DFT results

[rVV10] CrBrI2 [Amm2] (remark: not the ground state): magnetic moment = 3.0 μB per formula unit
[r²SCAN] InPS4 [I-4]: magnetic moment = 0.00 μB per formula unit
[HSE06+D3(BJ)] W2VSe4Te2 [P3m1, no. 156]: magnetic moment = 1.00 μB per formula unit
[PBE] CoIrAl2 [P4/mmm]: magnetic moment = 0.07 μB per formula unit
[r²SCAN] Sm2Zr2O5SeS [I4mm, no. 107] (remark: 4f moments left out): magnetic moment = 0.00 μB per formula unit
[PBE] hexagonal ZnIn2S4 [P6_3mc, no. 186]: magnetic moment = 0.00 μB per formula unit
[r2SCAN+U] Tl2CuNiCl6 [I4/mmm, no. 139]: magnetic moment = 0.00 μB per formula unit
[r²SCAN] Y4Pt3Ga [Pmm2]: magnetic moment = 0.00 μB per formula unit
[MVS] MnPt5 [Cmmm, no. 65]: magnetic moment = 6.06 μB per formula unit
[PBE] Fe7Zn5C3 [Pmma, no. 51] (remark: another spin order may be lower): magnetic moment = 7.77 μB per formula unit
[AM05] Fe2NiZnP [P4/mmm, no. 123] (remark: not the ground state): magnetic moment = 3.94 μB per formula unit
[r²SCAN] Zn2TiMoN4 [P6_3/mmc, no. 194]: magnetic moment = 0.00 μB per formula unit
[LAK] TaFePtNi [P4mm] (remark: another spin order may be lower): magnetic moment = 4.11 μB per formula unit
[PBEsol] HfGeSe [P4/nmm, no. 129]: magnetic moment = 0.00 μB per formula unit
[r²SCAN] Pd5Sn3 [Cmmm]: magnetic moment = 0.00 μB per formula unit
[AM05] MoRh2Co [Cmcm, no. 63] (remark: doubtful): magnetic moment = 0.00 μB per formula unit